Simulation summary

formula  space group  system  theory  remark  result
EuRbAsS3  #14  -  r2SCAN+U  -  average spin moment per Eu atom including induced moments 6.98 μ_B
(101)-oriented Bi2Ni2ZrMg surface  #122  outermost layer MgBi, subsurface Ni, from the bulk band edges  r²SCAN  -  surface electron affinity (EA) 3.69 eV
Sn3Pd4La2Ge  #115  -  r²SCAN  -  wavelength of the reflectance dip 440 nm; dip reflectivity R_dip 31 %
CrCaF5  #15  -  r2SCAN+U  -  minimum Cr–F interatomic distance 1.88 angstrom; minimum Ca–F interatomic distance 2.20 angstrom
Tl3GaTh2Te6  C2/m  -  r2SCAN+rVV10  -  6s orbital population per Tl atom (occupied states) 1.9; Tl 6s-band center vs. VBM (occupied states) -5.41 eV; 6p orbital population per Tl atom (occupied states) 1.1; 4s orbital population per Ga atom (occupied states) 1.9; Ga 4s-band center vs. VBM (occupied states) -3.98 eV; 4p orbital population per Ga atom (occupied states) 1.3
K6CdBr8  Fm-3m  -  r2SCAN+rVV10  -  3p orbital population per K atom (occupied states) 6.0; K 3p-band center vs. VBM (occupied states) -11.55 eV; 4d orbital population per Cd atom (occupied states) 10; Cd 4d-band center vs. VBM (occupied states) -6.54 eV; 4p orbital population per Br atom (occupied states) 5.7; Br 4p-band center vs. VBM (occupied states) -0.70 eV
Cu2V3N  #213  -  r²SCAN  -  L* 82; a* coordinate in CIELAB color space 1; b* coordinate in CIELAB colour space 4; C*_ab 4
Ru8Si9Ge3  C2  -  PBEsol+DMFT  -  highest long-lived on-site d-electron moment in the paramagnetic (PM) phase 0.062 μ_B; largest instantaneous d-shell magnetic moment 1.433 μ_B
YZnIn6  P4/mmm  -  r²SCAN  -  interband contribution to ε_2 at 0.5 eV 165; interband contribution to ε_2 at 0.75 eV 87; interband contribution to ε_2 at 1 eV 68; interband contribution to ε_2 at 1.25 eV 51; interband contribution to ε_2 at 1.5 eV 49; interband contribution to ε_2 at 2 eV 26
MoWSe2S2  #187  -  r2SCAN+rVV10  -  average volume per atom 19.4 Å³ per atom
AlGaSr2Se5  #36  -  r2SCAN+rVV10  -  minimum Ga–Se interatomic distance 2.35 angstrom; minimum Al–Se interatomic distance 2.39 angstrom; minimum Sr–Se interatomic distance 3.08 angstrom
Sc3CuAl3Si2  P-62m  -  r²SCAN  -  mean formation energy of a set of vacancies 1.30 eV
Fe3Y2Si  #194  -  HSE06  -  computed energy gap 0.00 eV
(010)-oriented TaHfZn7O4N5 surface  #9  -  r²SCAN  -  r2SCAN-calculated energy of nondissociative adsorption of CH4 -0.55 eV
Cu2InAlTe4  I-42m  -  PBEsol  without LO-TO splitting  highest-frequency Γ mode without LO–TO splitting 325 cm^-1
calciborite (CaB2O4)  Pccn  -  r²SCAN  -  average vibrational frequency of the calcium atoms 233 cm^-1; average vibrational frequency of the boron atoms 884 cm^-1; average vibrational frequency of the oxygen atoms 556 cm^-1